Crystal  Functional  Remark  Harmonic vibrational heat capacity per unit mass at 100 K [J g⁻¹ K⁻¹]  Harmonic vibrational heat capacity per unit mass at 150 K [J g⁻¹ K⁻¹]  Harmonic vibrational heat capacity per unit mass at 200 K [J g⁻¹ K⁻¹]  Harmonic vibrational heat capacity per unit mass at 250 K [J g⁻¹ K⁻¹]  Harmonic vibrational heat capacity per unit mass at 300 K [J g⁻¹ K⁻¹]  Harmonic vibrational heat capacity per unit mass at 400 K [J g⁻¹ K⁻¹]
melt-quenched amorphous 77.1SiO2-11.7P2O5-11.2SrO (mol%)  r2SCAN+rVV10  a learned potential made the glass; the cells have voids  0.262  0.397  0.509  0.602  0.681  0.802